## In7As2Sb5 (R3m)
HISS+SOC results
cell volume (hexagonal axes, 42 atoms): 1363 Å³

## Gd2CN2O2 (P-3m1)
GGA-PBEsol results
cell volume: 99.73 Å³
number of atoms in the cell: 7

## CsK2ScP2O8 (P-3m1)
HSE results
cell volume (Z = 1): 209.0 Å³
volume per atom: 14.93 Å³

## NaSrSb (P63/mmc)
SCAN+rVV10 results
cell volume: 187.9 Å³
number of formula units Z: 2
volume per atom: 31.31 Å³

## TiTaVSi6 (P2)
SevenNet-l3i5 (machine-learned potential) results
cell volume (9 atoms): 125.6 Å³

## 1T-tin diselenide (P-3m1)
PBE+D3(BJ) results
cell volume: 76.79 Å³
number of atoms in the cell: 3

## BaCr2O4 (Pmmn)
HSE results
cell volume (28 atoms): 374.4 Å³

## Nb2HfC (P63/mmc)
PET-MAD-S 1.6 (machine-learned potential) results
cell volume (8 atoms): 129.2 Å³

## Sn5SiGe2 (Cm)
PET-MAD-S 1.6 (machine-learned potential) results
cell volume: 482.6 Å³
number of formula units Z: 2

## LiNiAl2 (P63/mmc)
r²SCAN results
cell volume: 110.1 Å³
number of formula units Z: 2
volume per atom: 13.76 Å³

## vacancy-ordered double perovskite cesium tellurium chloride
GGA-PBEsol results
cell volume: 1131 Å³
number of atoms in the cell: 36
volume per atom: 31.41 Å³

## Cs2AuCdI (P4/nmm)
PET-OMat-S (machine-learned potential) results
cell volume: 494.5 Å³
number of atoms in the cell: 10

## Ti3Se2S3Te (P1)
r²SCAN+D3(BJ) results
cell volume (Z = 1): 194.5 Å³

## NiAs-type platinum monobismuthide
r²SCAN results
cell volume (4 atoms): 92.10 Å³

## Zr2Ge (P4/nmm)
BEEF-vdW results
cell volume (6 atoms): 122.1 Å³
volume per atom: 20.34 Å³

## Sr4CaS5 (I4/mmm)
HSE results
cell volume: 533.3 Å³
number of formula units Z: 2

## InOCl (indium oxychloride) (Pmmn)
PBEsol+D3(BJ) results
cell volume (Z = 2): 112.0 Å³
volume per atom: 18.67 Å³

## Ta5Ni6Sn6 (Cm)
r²SCAN results
cell volume (Z = 2): 622.9 Å³
volume per atom: 18.32 Å³

## Al3PAs2 (Cc)
PET-OMat-S (machine-learned potential) results
cell volume (Z = 4): 542.4 Å³

## Cd3Zn2SeTe4 (R3m)
HSE results
cell volume (hexagonal axes, 30 atoms): 944.6 Å³

## Ca9La3Ni3Ti5TaN18 (Fmm2)
r²SCAN results
cell volume: 2307 Å³
number of formula units Z: 4

## K4MgU3O12 (Im-3m)
r²SCAN results
cell volume (Z = 2): 607.2 Å³

## BaCrSe2 (Pmmn)
r²SCAN results
cell volume (Z = 2): 221.1 Å³

## Sc5C (R-3m)
SG4 results
cell volume (hexagonal axes): 375.5 Å³
number of formula units Z: 3
volume per atom: 20.86 Å³

## Cu2HgSiSeTe3 (Cm)
GGA-PBEsol results
cell volume: 416.2 Å³
number of atoms in the cell: 16
volume per atom: 26.01 Å³

## Al5Sn3 (P4/mmm)
TM results
cell volume (8 atoms): 158.1 Å³
volume per atom: 19.77 Å³

## delta-molybdenum mononitride (P63mc)
PET-OMat-S (machine-learned potential) results
cell volume (16 atoms): 161.8 Å³

## ε-bismuth oxide
GGA-PBEsol results
cell volume (20 atoms): 352.0 Å³

## Bi2GeTe4 (R-3m)
r²SCAN+rVV10 results
cell volume (hexagonal axes): 684.8 Å³
number of atoms in the cell: 21

## SrZn2F6 (P-31m)
GGA-PBEsol results
cell volume: 127.5 Å³
number of atoms in the cell: 9
volume per atom: 14.16 Å³

## Au (Fm-3m)
r²SCAN results
cell volume: 71.19 Å³
number of atoms in the cell: 4
volume per atom: 17.80 Å³

## AuOCl (gold oxychloride) (P21/c)
r²SCAN+D4 results
cell volume: 234.8 Å³
number of atoms in the cell: 12
volume per atom: 19.57 Å³